{"compound": "rhombohedral Rb₃K₅H₈", "space_group": "R3̄m, No. 166", "method": "r2SCAN meta-GGA", "50 K vibrational entropy [J/(mol K)]": 78, "100 K vibrational entropy [J/(mol K)]": 186, "200 K vibrational entropy [J/(mol K)]": 333, "298 K vibrational entropy [J/(mol K)]": 443, "600 K vibrational entropy [J/(mol K)]": 682, "1000 K vibrational entropy [J/(mol K)]": 875}
{"compound": "trigonal NiAuIn₂", "space_group": "P3̄m1, No. 164", "method": "PBEsol+DMFT", "γ_el [mJ/(mol K²)]": 4.216}
{"compound": "Pd3AgAu2", "space_group": "Cmmm", "method": "r2SCAN meta-GGA", "convex hull distance ΔE_hull [meV/atom]": 18, "cohesive energy [eV/atom]": 3.76, "density of states at the Fermi level [per eV per atom]": 0.45, "γ_bare [mJ/(mol K²)]": 6.36, "D_calc [g/cm^3]": 14.12, "heat of formation with spin-orbit effects included [eV/atom]": -0.095}
{"compound": "orthorhombic B₅N₃P₂", "space_group": "Imm2, No. 44", "method": "r2SCAN meta-GGA", "wavenumber of the lowest-lying optical phonon at the Brillouin zone centre (negative if imaginary) [cm⁻¹]": 289.0, "average linear CTE at 300 K [×10⁻⁶ K⁻¹]": 3.246, "average Grüneisen parameter at 300 K": 0.992, "C_P(T = 300 K) [J/(mol K)]": 118.1, "third-law entropy at 298.15 K [J/(mol K)]": 65.56}